## Pd3Pt3AlIn [C2/m]
DFT-PBEsol results
formation energy from the elements: -0.52 eV per atom

## rhombohedral Cs₂Ag₂MnBr₆ [R3̄m]
r2SCAN+U+rVV10 results
V/N: 33.4 Å³/atom